Simulation summary

| Crystal | Space group | Functional | Cell volume V (Z = 1) [Å³] |
|---|---|---|---|
| La<sub>2</sub>AuHgSi<sub>2</sub> | P-6m2 | r²SCAN | 145.3 |